Calculated properties

## hexagonal B6 Cr1 Zr2 (space group P6/mmm)
r2SCAN meta-GGA results
Zr-4d N(EF) per eV per Zr atom: 0.22
Cr-3d N(EF) per eV per Cr atom: 0.57
B-2p N(EF) per eV per B atom: 0.046

## monoclinic La5 P1 Te5 (space group C2/m)
r²SCAN+rVV10 results
La-5d N(EF) per eV per La atom: 0.70
La-4f N(EF) per eV per La atom: 0.090
P-3p N(EF) per eV per P atom: 0.049
Te-5s N(EF) per eV per Te atom: 0.001
Te-5p N(EF) per eV per Te atom: 0.054

## TiF (space group R-3m)
r²SCAN+U+rVV10 results
Ti-3d N(EF) per eV per Ti atom: 0.27
F-2p N(EF) per eV per F atom: 0.009

## monoclinic F7 In2 Zn2 (space group C2/m)
r2SCAN meta-GGA results
Zn-3d N(EF) per eV per Zn atom: 0.002
In-5s N(EF) per eV per In atom: 0.63
In-5p N(EF) per eV per In atom: 0.045
F-2p N(EF) per eV per F atom: 0.047

## orthorhombic Cu1 Rh1 S4 V1 (space group Imma)
r2SCAN meta-GGA results
Cu-3d N(EF) per eV per Cu atom: 0.32
Rh-4d N(EF) per eV per Rh atom: 0.37
V-3d N(EF) per eV per V atom: 1.00
S-3p N(EF) per eV per S atom: 0.29

## monoclinic Au6 Ga1 Hf2 (space group C2/m)
r2SCAN meta-GGA results
Hf-5d N(EF) per eV per Hf atom: 0.51
Au-5d N(EF) per eV per Au atom: 0.053
Ga-4s N(EF) per eV per Ga atom: 0.10
Ga-4p N(EF) per eV per Ga atom: 0.15

## tetragonal Cr3 Ga1 Rh4 (space group I4/mmm)
r2SCAN meta-GGA results
Cr-3d N(EF) per eV per Cr atom: 1.16
Rh-4d N(EF) per eV per Rh atom: 0.77
Ga-4s N(EF) per eV per Ga atom: 0.17
Ga-4p N(EF) per eV per Ga atom: 0.28

## orthorhombic lutetium nickelate (LuNiO3) (space group Imma)
r²SCAN+U results
Lu-5d N(EF) per eV per Lu atom: 0.010
Lu-4f N(EF) per eV per Lu atom: 0.003
Ni-3d N(EF) per eV per Ni atom: 0.16
O-2p N(EF) per eV per O atom: 0.11

## Ta3Sn (space group Pm-3n)
r2SCAN meta-GGA results
Ta-5d N(EF) per eV per Ta atom: 1.38
Sn-5s N(EF) per eV per Sn atom: 0.023
Sn-5p N(EF) per eV per Sn atom: 0.21

## monoclinic Ba2 In2 Rh1 (space group C2/m)
r2SCAN meta-GGA results
Ba-5d N(EF) per eV per Ba atom: 0.48
Rh-4d N(EF) per eV per Rh atom: 0.50
In-5s N(EF) per eV per In atom: 0.047
In-5p N(EF) per eV per In atom: 0.68

## orthorhombic Hf1 Ir1 Pt1 Rh1 (space group Pmmm)
r2SCAN meta-GGA results
Hf-5d N(EF) per eV per Hf atom: 0.17
Rh-4d N(EF) per eV per Rh atom: 0.59
Ir-5d N(EF) per eV per Ir atom: 0.57
Pt-5d N(EF) per eV per Pt atom: 0.32

## cubic Al1 Rh2 Zr1 (space group Fm-3m)
r2SCAN meta-GGA results
Rh-4d N(EF) per eV per Rh atom: 1.00
Zr-4d N(EF) per eV per Zr atom: 0.50
Al-3p N(EF) per eV per Al atom: 0.53

## tetragonal Au1 Ir2 Y5 (space group I4/mcm)
r2SCAN meta-GGA results
Y-4d N(EF) per eV per Y atom: 0.69
Ir-5d N(EF) per eV per Ir atom: 0.18
Au-5d N(EF) per eV per Au atom: 0.060

## monoclinic Au2 Ca2 Zn3 (space group C2/m)
r2SCAN meta-GGA results
Ca-3d N(EF) per eV per Ca atom: 0.46
Au-5d N(EF) per eV per Au atom: 0.041
Zn-3d N(EF) per eV per Zn atom: 0.006

## HfTiRh (space group I4mm)
r2SCAN meta-GGA results
Hf-5d N(EF) per eV per Hf atom: 0.43
Ti-3d N(EF) per eV per Ti atom: 0.58
Rh-4d N(EF) per eV per Rh atom: 0.46

## orthorhombic Al1 Fe6 Ta5 (space group Immm)
r2SCAN meta-GGA results
Ta-5d N(EF) per eV per Ta atom: 0.59
Fe-3d N(EF) per eV per Fe atom: 0.52
Al-3p N(EF) per eV per Al atom: 0.32

## rhombohedral Co8 Nb1 Sc3 (space group R3m)
r2SCAN meta-GGA results
Sc-3d N(EF) per eV per Sc atom: 0.45
Nb-4d N(EF) per eV per Nb atom: 1.08
Co-3d N(EF) per eV per Co atom: 0.90

## hexagonal Au1 In3 Pd1 Sc3 (space group P-6)
r2SCAN meta-GGA results
Sc-3d N(EF) per eV per Sc atom: 0.82
Pd-4d N(EF) per eV per Pd atom: 0.11
Au-5d N(EF) per eV per Au atom: 0.074
In-5s N(EF) per eV per In atom: 0.048
In-5p N(EF) per eV per In atom: 0.36

## tetragonal Fe1 Ni1 P1 (space group I-4m2)
r2SCAN meta-GGA results
Fe-3d N(EF) per eV per Fe atom: 0.71
Ni-3d N(EF) per eV per Ni atom: 0.39
P-3p N(EF) per eV per P atom: 0.16

## Sr3Si5 (space group P-62m)
r2SCAN meta-GGA results
Sr-4d N(EF) per eV per Sr atom: 0.43
Si-3p N(EF) per eV per Si atom: 0.25

## cubic Ac1 S1 (space group Fm-3m)
r²SCAN+rVV10 results
Ac-6d N(EF) per eV per Ac atom: 0.78
Ac-5f N(EF) per eV per Ac atom: 0.17
S-3p N(EF) per eV per S atom: 0.057

## Mg14NiGa (space group Amm2)
r2SCAN meta-GGA results
Ni-3d N(EF) per eV per Ni atom: 0.46
Ga-4s N(EF) per eV per Ga atom: 0.11
Ga-4p N(EF) per eV per Ga atom: 0.39

## cubic Am1 Ba2 O6 Os1 (space group Fm-3m)
r2SCAN meta-GGA results
Ba-5d N(EF) per eV per Ba atom: 0.009
Am-6d N(EF) per eV per Am atom: 0.043
Am-5f N(EF) per eV per Am atom: 0.43
Os-5d N(EF) per eV per Os atom: 0.19
O-2p N(EF) per eV per O atom: 0.019

## rhombohedral Mg1 O1 Sc2 (space group R3m)
r2SCAN meta-GGA results
Sc-3d N(EF) per eV per Sc atom: 0.72
O-2p N(EF) per eV per O atom: 0.060

## LaYBiAs (space group R3m)
r²SCAN+rVV10 results
As-4p N(EF) per eV per As atom: 0.054

## monoclinic Ba2 Mg5 Zn4 (space group C2/m)
r2SCAN meta-GGA results
Ba-5d N(EF) per eV per Ba atom: 0.99
Zn-3d N(EF) per eV per Zn atom: 0.005

## Ti2MoSn (space group P4/mmm)
r2SCAN meta-GGA results
Ti-3d N(EF) per eV per Ti atom: 0.85
Mo-4d N(EF) per eV per Mo atom: 0.28
Sn-5s N(EF) per eV per Sn atom: 0.008
Sn-5p N(EF) per eV per Sn atom: 0.12

## Yb3Cu4Ge4 (space group Immm)
r2SCAN meta-GGA results
Yb-5d N(EF) per eV per Yb atom: 0.37
Yb-4f N(EF) per eV per Yb atom: 3.49
Cu-3d N(EF) per eV per Cu atom: 0.15
Ge-4s N(EF) per eV per Ge atom: 0.016
Ge-4p N(EF) per eV per Ge atom: 0.40

## VPd3Au2 (space group Cmmm)
r2SCAN meta-GGA results
V-3d N(EF) per eV per V atom: 1.31
Pd-4d N(EF) per eV per Pd atom: 0.31
Au-5d N(EF) per eV per Au atom: 0.13

## Nb3Fe7CoAl (space group P3m1)
r2SCAN meta-GGA results
Nb-4d N(EF) per eV per Nb atom: 1.27
Fe-3d N(EF) per eV per Fe atom: 0.50
Co-3d N(EF) per eV per Co atom: 0.32
Al-3p N(EF) per eV per Al atom: 0.26

## tetragonal Bi2 La2 P1 Sc2 (space group I4/mmm)
r²SCAN+rVV10 results
La-5d N(EF) per eV per La atom: 1.13
La-4f N(EF) per eV per La atom: 0.14
Sc-3d N(EF) per eV per Sc atom: 1.09
Bi-6s N(EF) per eV per Bi atom: 0.014
Bi-6p N(EF) per eV per Bi atom: 0.12
P-3p N(EF) per eV per P atom: 0.12

## monoclinic As4 Hf1 Ni3 Pd1 Ti1 Zr1 (space group Pm)
r2SCAN meta-GGA results
Hf-5d N(EF) per eV per Hf atom: 0.21
Zr-4d N(EF) per eV per Zr atom: 0.28
Ti-3d N(EF) per eV per Ti atom: 0.52
Ni-3d N(EF) per eV per Ni atom: 0.19
Pd-4d N(EF) per eV per Pd atom: 0.079
As-4s N(EF) per eV per As atom: 0.006